Simulation summary

crystal  space group  functional  remark  result
Ca-Mg-Pd compound CaMgPd  Pnma, No. 62  r2SCAN+rVV10  -  magnetic moment 0.00 μB/formula unit
KFe2Ge3O8(OH)3  P63/m, No. 176  r2SCAN+U  -  total spin moment 0.00 μB/formula unit
mercury manganese sulfide Hg3MnS4  Pmn21, No. 31  r2SCAN+rVV10  -  total magnetic moment 0.00 μB/formula unit
Y2SbS  Pnma, No. 62  r2SCAN  -  net magnetic moment 0.00 μB/formula unit
V-Al compound VAl8  I4/mmm, No. 139  r2SCAN  other calculations of this phase find no net moment  total magnetic moment 1.74 μB/formula unit
Lu-Os-In compound LuOs2In  Fm-3m, No. 225  r2SCAN  -  magnetic moment 0.00 μB/formula unit
barium hafnium oxide Ba3HfO5  I4/mcm, No. 140  HSE06  -  total spin moment per formula unit 0.00 μB
BaMnO3 (barium manganese trioxide)  P63mc, No. 186  r2SCAN  other calculations of this phase find no net moment  magnetic moment per formula unit 3.0 μB
Y-Pd-Al compound YPd5Al2  I4/mmm, No. 139  r2SCAN  -  net magnetic moment 0.00 μB/formula unit
zirconium titanium beryllium germanide Zr3Ti3BeGe2  P-62m, No. 189  PBEsol  -  magnetic moment 0.00 μB per formula unit
cadmium gallium aluminum telluride CdGaAlTe4  I-4, No. 82  r2SCAN+rVV10  -  magnetic moment per formula unit 0.00 μB
Cu2ZnGeTe4  Pmn21  r2SCAN  -  M_tot 0.00 μB per formula unit
Y3Ni2Cu9  Immm  r2SCAN  -  magnetic moment 0.00 μB per formula unit
MnNi6AlH  P4mm  r2SCAN  the magnetic order is undecided  magnetic moment 5.60 μB per formula unit
Fe-Ir compound FeIr3  Fmmm, No. 69  mBEEF  another spin order may be lower  total spin moment 3.40 μB per formula unit
Fe-Pt-Ni compound Fe6PtNi  Fm-3m, No. 225  BEEF-vdW  -  total magnetic moment per formula unit 16.53 μB
FePtPdNi  Pmmm  PBEsol  -  magnetic moment per formula unit 4.72 μB
FePd  C2/m  PBE  -  magnetic moment 3.23 μB/formula unit
Na3LaH2O2  I4/mmm  HSE06  -  total spin moment per formula unit 0.00 μB
barium bismuth cadmium oxide Ba2BiCdO6  R-3, No. 148  r2SCAN+rVV10  -  total spin moment per formula unit 0.00 μB
scandium zirconium oxide Sc4ZrO  C2/c, No. 15  r2SCAN  -  magnetic moment per formula unit 0.00 μB
BaAgCuGeS4  I-4  r2SCAN  -  magnetic moment per formula unit 0.00 μB
Al4O3(AsO4)2  P-1  r2SCAN+D4  -  total spin moment 0.00 μB per formula unit
stannite copper zinc silicon selenide  -  r2SCAN+rVV10  -  magnetic moment per formula unit 0.00 μB